DFT results

Within HSE06+D3, ZnCl2 (P42/nmc) is found to have a magnetic moment of 0.00 μB per formula unit. Within r2SCAN+rVV10, hexagonal Bi2Sc3Se (P6_3/mmc, no. 194) is found to have a net magnetic moment of 0.00 μB per formula unit. hexagonal Bi2Pt2Ba3I (P6_3/mmc, no. 194) was studied in r2SCAN+rVV10, where its total magnetic moment per formula unit equals 0.00 μB. Within r2SCAN+U+rVV10, monoclinic MoTlBr2Cl4 (C2, no. 5) is found to have a total spin moment of 0.00 μB per formula unit. tetragonal bismuth oxyfluoride (I4/m, no. 87) was studied in DFT (PBE), where its magnetic moment equals 0.00 μB per formula unit. Mg(IO3)2 (P21) was studied in DFT (PBE), where its net magnetic moment equals 0.00 μB per formula unit. orthorhombic Zn6Ag5La3 (Immm, no. 71) was studied in DFT (r2SCAN), where its M_tot equals 0.00 μB per formula unit. cubic HgMoCs2F6 (Fm-3m, no. 225) was studied in hybrid DFT (HSE06) (remark: another spin order may be lower), where its net moment equals 2.0 μB/formula unit. orthorhombic CuYbPbSe3 (Cmcm, no. 63) was studied in DFT (r2SCAN), where its magnetic moment per formula unit equals 0.00 μB. Within DFT (r2SCAN), Mg2SeS (R3m) is found to have a M_tot of 0.00 μB per formula unit. Within r2SCAN+rVV10, Lu2Se3 (P21/m) is found to have a magnetic moment per formula unit of 0.00 μB. tetragonal FeCo (I4_1/amd, no. 141) was studied in DFT (PBE) (remark: another spin order may be lower), where its magnetic moment equals 3.98 μB/formula unit. tetragonal FeNi2Rb5O6 (I-42d, no. 122) was studied in DFT (r2SCAN) (remark: another spin order may be lower), where its total magnetic moment per formula unit equals 1.01 μB. LiSbO3 (Pnna) was studied in DFT (r2SCAN), where its net magnetic moment equals 0.00 μB per formula unit. Within WC, VO2 (Fm-3m) (remark: another spin order may be lower) is found to have a net moment of 1.00 μB/formula unit. tetragonal CuAu2Fe (P4/mmm, no. 123) was studied in hybrid DFT (HSE06) (remark: another spin order may be lower), where its magnetic moment equals 3.32 μB per formula unit. tetragonal ErMg2 (I4_1/amd, no. 141) was studied in r2SCAN+SOC (remark: another spin order may be lower), where its M_tot equals 2.80 μB per formula unit. Within DFT (r2SCAN), tetragonal Pt5Fe3Mn2 (P4/mmm, no. 123) (remark: not the ground state) is found to have a total spin moment of 19.82 μB/formula unit. rhombohedral Ni3Pt3Ir (R-3, no. 148) was studied in DFT (PBEsol) (remark: another spin order may be lower), where its magnetic moment equals 1.72 μB/formula unit. tetragonal NdSCl (P4/nmm, no. 129) was studied in DFT (PBEsol) (remark: another spin order may be lower), where its total magnetic moment per formula unit equals 3.0 μB. hexagonal In3Hg2TaSe2 (P-6m2, no. 187) was studied in r2SCAN+rVV10, where its magnetic moment per formula unit equals 0.00 μB. orthorhombic PdNi3 (Cmmm, no. 65) was studied in WC (remark: another spin order may be lower), where its magnetic moment per formula unit equals 2.13 μB. Fe2RuGa3 (P4/mmm) was studied in hybrid DFT (HSE06) (remark: doubtful: it relaxed to a cell whose proportions differ from the given one's by over 8%; another spin order may be lower), where its total spin moment equals 5.76 μB/formula unit. tetragonal Pt2CaSr3 (P-4m2, no. 115) was studied in r2SCAN+rVV10, where its net magnetic moment equals 0.00 μB/formula unit. NaBaAlWO6 (P42/mmc) was studied in DFT (r2SCAN), where its total magnetic moment equals 0.00 μB per formula unit. Within r2SCAN+rVV10, monoclinic Ti2CO2 (C2/m, no. 12) is found to have a net moment per formula unit of 0.00 μB. orthorhombic CuMgAs (Pnma, no. 62) was studied in DFT (r2SCAN), where its total spin moment equals 0.00 μB/formula unit. Within DFT (r2SCAN), YSnF7 (P21) is found to have a magnetic moment of 0.00 μB per formula unit. β-iron monoboride (Pnma, no. 62) was studied in rVV10, where its magnetic moment equals 1.15 μB/formula unit. Within DFT (r2SCAN), tetragonal PtFeSc2C (P4/mmm, no. 123) is found to have a total magnetization per formula unit of 0.00 Bohr magnetons. Within DFT (r2SCAN), orthorhombic Sn2Ga2Ti (Immm, no. 71) is found to have a net moment per formula unit of 0.00 μB. Within r2SCAN+D4, β-antimony tribromide is found to have a net moment per formula unit of 0.00 μB.